We ran DFT-r2SCAN on HfTiCo2Cu2Al2 (space group P-4m2) and found that its E_above_hull is 77 meV atom⁻¹, its cohesive energy of the solid is 4.85 eV per atom, its density of states at the Fermi level is 0.35 per eV per atom, its γ$_{bare}$ is 6.56 mJ/(mol K²), its density is 8.00 g/cm3 and its formation enthalpy with spin-orbit coupling is -0.412 eV per atom.

We ran DFT-PBEsol on HfPtPd2 (space group P4/mmm) and found that its lowest zone-center optical phonon frequency (negative if imaginary) is 109.0 cm-1, its directionally averaged linear coefficient of thermal expansion (CTE) at 300 K is 8.704 10⁻⁶/K, its mean Gruneisen parameter ⟨γ⟩ (300 K) is 2.272, its C$_{P}$(T = 300 K) is 98.08 J/(mol K) and its standard entropy at 298.15 K is 146.52 J/(mol K).

When AuAs4 (space group P21/c) is calculated with DFT-r2SCAN, the E_above_hull is 46 meV atom⁻¹, the cohesive energy of the solid is 2.96 eV per atom, the density of states at the Fermi level is 0.27 per eV per atom, the γ$_{bare}$ is 3.20 mJ/(mol K²), the density is 7.30 g/cm3 and the formation enthalpy with spin-orbit coupling is 0.021 eV per atom.

We ran DFT-r2SCAN on LaMg$_{4}$Ag intermetallic (space group Pmma, #51) and found that its E_above_hull is 18 meV atom⁻¹, its cohesive energy of the solid is 2.44 eV per atom, its density of states at the Fermi level is 0.56 per eV per atom, its γ$_{bare}$ is 7.92 mJ/(mol K²) and its density is 3.84 g/cm3.